DFT results

With HSE06, with the vacuum from r²SCAN+rVV10, we obtain for the (001) surface of TlBi(AsO4)2 [I-4] a surface IP (HSE06) of 8.33 eV and a depth of the HSE06 conduction band minimum below the vacuum level of 5.65 eV.
Calculations on the F₂TeTh (101̄) surface [P2₁/m] with HSE06, with the vacuum from r²SCAN+rVV10 yield a surface IP (HSE06) of 4.87 eV and a depth of the HSE06 conduction band minimum below the vacuum level of 2.47 eV.
Calculations on the bütschliite C₂CaK₂O₆ (0001) surface with HSE06, with the vacuum from r²SCAN+rVV10 yield a surface IP (HSE06) of 5.10 eV and a HSE06 electron affinity of the most stable surface of -1.31 eV.
With HSE06, with the vacuum from r²SCAN+rVV10, we obtain for the HfO₆Pb₂ (110) surface [P4₂/mnm] a surface IP (HSE06) of 8.79 eV and a HSE06 electron affinity of the most stable surface of 6.37 eV.
Calculations on the In₂K₂O₃Rb₂ (010) surface [P1̄] with HSE06, with the vacuum from r²SCAN+rVV10 yield a surface IP (HSE06) of 1.91 eV and a depth of the HSE06 conduction band minimum below the vacuum level of 0.57 eV.
With HSE06, with the vacuum from r²SCAN+rVV10, we obtain for the BiCl₆LiMg (0001) surface [R3] (against: GaAs) a surface IP (HSE06) of 8.26 eV and a depth of the HSE06 conduction band minimum below the vacuum level of 3.62 eV.
With HSE06, with the vacuum from r²SCAN+rVV10, we obtain for the GeHfS₆Sn (0001) surface [P312] a surface IP (HSE06) of 7.16 eV and a HSE06 electron affinity of the most stable surface of 5.71 eV.
Calculations on the chalcopyrite zinc silicon phosphide (110) surface [I4̄2d] with HSE06, with the vacuum from r²SCAN+rVV10 yield a surface IP (HSE06) of 5.89 eV and a HSE06 electron affinity of the most stable surface of 3.97 eV.